Simulation summary

DFT-r2SCAN gives Li2YbPuF8 (I-4, tetragonal) a magnetic moment of 0.33 μB/atom.

DFT-r2SCAN predicts that Y5Mg4Ag (P4/mmm, tetragonal) has a magnetic moment of 0.02 μB/atom.

DFT-PBEsol gives Bi3Ti3O11 (Pn-3, cubic) a magnetic moment of 0.00 μB/atom.

DFT-r2SCAN predicts that SrYbAl3O7 (Cmm2, orthorhombic) has a magnetic moment of 0.08 μB/atom.

DFT-PBEsol predicts that Na2Ti9N12 (C2/m, monoclinic) has a magnetic moment of 0.00 μB/atom.

r²SCAN+U+rVV10 gives RbIn2TiI6 (P1) a magnetic moment of 0.10 μB/atom.

DFT-r2SCAN predicts that Li2Ni12Si7 (P-6, hexagonal) has a magnetic moment of 0.00 μB/atom.

DFT-r2SCAN gives In2Rh2O7 (Fd-3m, cubic) a magnetic moment of 0.18 μB/atom.